Simulation summary

Task: estimate the r2SCAN+D3(BJ) result for PbSnBr6 (space group P312).
Answer: volume of the conventional unit cell (8 atoms) 287.6 Å³ and volume per atom 35.95 Å³

Task: estimate the r2SCAN+rVV10 result for SnCd2O4 (space group Pbam).
Answer: volume of the unit cell 175.7 Å³ and number of formula units Z 2

Task: estimate the r2SCAN result for BiLaSrRaO6 (space group P-1).
Answer: volume of the conventional unit cell 336.6 Å³ and number of formula units Z 2

Task: estimate the PW91 result for InCuNa2P2 (space group P-4m2).
Answer: unit cell volume (Z = 1) 121.7 Å³

Q: What does r2SCAN+U give for TiFe2O5 (space group C2/c)?
A: The volume of the conventional unit cell is 335.7 Å³ and the number of atoms in the cell is 32.

Q: What does MACE-MPA-0 (machine-learned potential) give for Ni2MnCo2Al5 (space group P4/mmm)?
A: The volume of the conventional unit cell is 120.5 Å³, the number of atoms in the cell is 10 and the volume per atom is 12.05 Å³.

Q: What does r2SCAN give for NbBaCN (space group P4/nmm)?
A: The unit cell volume (8 atoms) is 140.2 Å³ and the volume per atom is 17.53 Å³.

Q: What does mBEEF give for CuAl2-type NiTa2?
A: The unit cell volume (Z = 4) is 179.6 Å³.

Task: estimate the r2SCAN result for Al3GaO4 (space group P1).
Answer: cell volume 118.3 Å³ and number of formula units Z 1

Task: estimate the SevenNet-0 (machine-learned potential) result for TiRh2Ga (space group Fm-3m).
Answer: unit-cell volume 231.7 Å³ and number of formula units Z 4

Task: estimate the LDA result for simple cubic Bi (space group Pm-3m).
Answer: cell volume 32.70 Å³ and number of atoms in the cell 1

Task: estimate the r2SCAN result for OsTlKF6 (space group C2).
Answer: volume of the conventional unit cell (Z = 2) 355.7 Å³ and volume per atom 19.76 Å³

Task: estimate the GAM result for Ta4W (space group I4/m).
Answer: unit cell volume 178.0 Å³ and number of atoms in the cell 10

Q: What does PBEsol give for In3GaPAs3 (space group R3m)?
A: The cell volume V (hexagonal axes, 24 atoms) is 628.0 Å³.

Q: What does r2SCAN give for InCu2BaS4 (space group I-42m)?
A: The unit-cell volume (Z = 2) is 356.6 Å³ and the volume per atom is 22.29 Å³.

Q: What does PBEsol give for Sc2Sb (space group P4/nmm)?
A: The unit cell volume is 134.4 Å³ and the number of formula units Z is 2.